crystal  space group  theory  cell volume [Å³]  number of formula units Z
hexagonal LaAuGe  P63mc  DFT (PBEsol)  137.8  2